Simulation summary

| Compound | Symmetry | Theory | Pugh ratio (K/G) | Longitudinal sound velocity [km/s] | Transverse acoustic velocity [km/s] | Mean sound velocity vm [km/s] | Debye temperature θD [K] | Lower limit of lattice thermal conductivity [W/m·K] |
|---|---|---|---|---|---|---|---|---|
| Ag₃O₇P₂ | Imma | r2SCAN | 3.55 | 4.43 | 2.01 | 2.26 | 278 | 0.80 |